{"compound": "tetragonal NiFe3Mn4", "space_group": "P-4m2, no. 115", "method": "r2SCAN", "remark": "another spin order may be lower", "magnetic moment per formula unit [μB]": 19.27}
{"compound": "hexagonal MnAs", "space_group": "P63/mmc, no. 194", "method": "r2SCAN", "magnetic moment per formula unit [μB]": 3.93}